First-principles data

| Formula | Symmetry | Case | Functional | Result |
|---|---|---|---|---|
| Au3Ge4La2Pd | P-4m2, No. 115 | - | DFT (r2SCAN) | field gradient Vzz (La) 3.37 ×10²¹ V/m²; field gradient's asymmetry (La) 0.31; quadrupole coupling size (La) 16.8 MHz; highest NQR line (La) 3.56 MHz; field gradient Vzz (Pd) -1.97 ×10²¹ V/m²; field gradient's asymmetry (Pd) 0.00 |
| Mg5O6Zn | C2/m, No. 12 | - | Boltzmann equation in r2SCAN | ratio of the best direction's lattice thermal conductivity to the worst's at 300 K by the Boltzmann equation in r2SCAN 1.11; lattice thermal conductivity in r2SCAN at 300 K in the worst direction 17.4 W/(m K); mean width of the phonons, as a share of their frequency, at 300 K by the Boltzmann equation in r2SCAN 1.24 %; mean lattice thermal conductivity at 300 K by the Boltzmann equation in r2SCAN 18.16 W/(m K) |
| LaPd4Zn | Cmmm, No. 65 | -4.5% equibiaxial strain in (100), other strain components zero | HISS | calculated band gap 0.00 eV |
| CoNiCu2 | R3m | - | DFT (r2SCAN) | net magnetic moment 0.62 μB/atom |
| praseodymium aluminate | R-3c, No. 167 | - | DFT (r2SCAN) | bulk over shear modulus 1.65; longitudinal sound speed 7.47 km/s; transverse sound speed 4.32 km/s; mean sound speed 4.80 km/s; Debye temperature 647 K; minimum lattice thermal conductivity 1.8 W/(m K) |
| InAs0.9375Sb0.0625/Al0.1875Ga0.8125Sb interface, strained to InAs (001) | - | - | HSE06 with spin–orbit coupling | electron barrier from the first layer into the second 1.031 eV; hole barrier from the first layer into the second -0.433 eV; calculated first layer's gap 0.212 eV; calculated second layer's gap 0.810 eV |
| Br6RuTl2 | C2/m, No. 12 | - | r2SCAN+rVV10 | mean electron effective mass 4.70 m_e |
| bismoclite (bismuth chloride oxide) | - | - | r2SCAN+rVV10 | rms displacement at 298 K (Bi, c) 0.092 Å; rms displacement at 298 K (Bi, perpendicular to c) 0.084 Å; rms displacement at 298 K (O, c) 0.095 Å; rms displacement at 298 K (O, perpendicular to c) 0.079 Å; rms displacement at 298 K (Cl, c) 0.104 Å; rms displacement at 298 K (Cl, perpendicular to c) 0.109 Å |
| La2O5Ti | Pnma, No. 62 | O 1s XPS peak | hybrid DFT (HSE06) | binding energy from the valence band top 526.20 eV |
| Fe3Pt5 | C2/c | - | r2SCAN with spin–orbit coupling | magnetic anisotropy constant 1.24 MJ/m³; magnetic anisotropy field 2.6 T; magnetic hardness parameter 1.05; bound on the energy product 280 kJ/m³; spin magnetisation 1.19 T |
| CdCu4Zr | F-43m, No. 216 | - | hybrid DFT (HSE06) | formation energy -0.15 eV/atom |
| BaCl6Mo | R-3, No. 148 | - | r2SCAN+U+rVV10 | electron mass (in the ab plane) 1.6 m_e; electron mass (along c) 1.3 m_e |